Calculated properties

Formula & Space group & Functional & Result \\
\hline
ordered Cs$_{0.75}$K$_{0.25}$VN$_{2}$ & P-4m2 & WC & volume of the conventional unit cell (16 atoms) 283.8 Å³ \\
Ti3TaCo8 & R3m & DFT (r2SCAN) & cell volume (hexagonal axes) 450.4 Å³; number of formula units Z 3 \\
In3Al2P4Sb & R3m & r2SCAN+rVV10 & unit cell volume (hexagonal axes) 753.7 Å³; number of atoms in the cell 30 \\
V$_{2}$Pt intermetallic & Fmmm & hybrid DFT (HSE06) & unit-cell volume (Z = 4) 165.0 Å³ \\
cesium neptunium oxide (CsNp$_{2}$O$_{7}$) & P2$_{1}$ & DFT (r2SCAN) & unit cell volume 361.0 Å³; number of formula units Z 2 \\
Pt$_{2}$TbB & P6$_{2}$22 & DFT-PBE & unit cell volume (12 atoms) 199.1 Å³ \\
titanium chromium carbide (TiCrC) & R3m & DFT-PBEsol & cell volume V (hexagonal axes) 401.4 Å³; number of atoms in the cell 36 \\
Mg$_{2}$Pr intermetallic & I4$_{1}$/amd & DFT-PBE & volume of the conventional unit cell (12 atoms) 332.8 Å³; volume per atom 27.73 Å³ \\
cesium lanthanum selenide (CsLaSe$_{2}$) & P-3m1 & DFT-PBEsol & cell volume (Z = 1) 141.2 Å³ \\
Mn$_{12}$Si$_{3}$Ge & Pm-3m & MACE-MPA-0 (machine-learned potential) & volume of the conventional unit cell 178.2 Å³; number of formula units Z 1 \\
ZrCoGa5 & P4/mmm & DFT (r2SCAN) & volume of the conventional unit cell (Z = 1) 111.0 Å³; volume per atom 15.85 Å³ \\
gold chloride (Au$_{2}$Cl$_{3}$) & R-3c & MACE-MPA-0 (machine-learned potential) & unit cell volume (hexagonal axes) 718.3 Å³; number of formula units Z 6; volume per atom 23.94 Å³ \\
Y$_{5}$Rh$_{2}$Ir intermetallic & Pbam & DFT (r2SCAN) & cell volume V 387.2 Å³; number of formula units Z 2 \\
palladium ruthenium fluoride (PdRuF$_{6}$) & R-3 & DFT-PBEsol & unit cell volume (hexagonal axes, 24 atoms) 307.6 Å³ \\
SrCa2PbSe4 & P2/m & AM05 & volume of the unit cell (8 atoms) 220.8 Å³ \\
Sb2SeS2 & Pnma & HSE06+D3 & unit cell volume (Z = 4) 473.0 Å³; volume per atom 23.65 Å³ \\